{"formula": "Al4AsSb3", "sg": "#215", "xc": "PET-OMat-S (machine-learned potential)", "cell volume [Å³]": 227.7, "number of formula units Z": 1}
{"formula": "Al2B2GaN5", "sg": "#44", "xc": "DFT (LDA)", "cell volume [Å³]": 168.6, "number of atoms in the cell": 20}
{"formula": "UB12 (uranium dodecaboride)", "sg": "#225", "xc": "DFT-r2SCAN", "cell volume [Å³]": 413.4, "number of atoms in the cell": 52}
{"formula": "spinel cadmium aluminum sulfide", "xc": "optB88-vdW", "cell volume (Z = 8) [Å³]": 1117}
{"formula": "AuBSe2", "sg": "#122", "xc": "DFT-r2SCAN", "cell volume (Z = 4) [Å³]": 303.8}
{"formula": "Cl4GaHg", "sg": "#2", "xc": "PET-MAD-S 1.6+D3(BJ) (machine-learned potential)", "cell volume [Å³]": 322.5, "number of formula units Z": 2}
{"formula": "IrZn2Ga", "sg": "P63/mmc", "xc": "DFT-r2SCAN", "cell volume (8 atoms) [Å³]": 122.8, "volume per atom [Å³]": 15.35}
{"formula": "Au8In", "sg": "I4/mmm", "xc": "SOGGA", "cell volume (18 atoms) [Å³]": 308.0}
{"formula": "CaHf2O6Pb", "sg": "#25", "xc": "DFT-PBEsol", "cell volume (Z = 1) [Å³]": 139.7}
{"formula": "BaSn2Sr3Te6", "sg": "#1", "xc": "DFT-PBEsol", "cell volume (12 atoms) [Å³]": 432.2}
{"formula": "Hf2Si8TiW", "sg": "#21", "xc": "DFT-PBE", "cell volume (24 atoms) [Å³]": 359.9}
{"formula": "half-Heusler BiNiY", "xc": "r2SCAN+rVV10", "cell volume [Å³]": 264.8, "number of formula units Z": 4}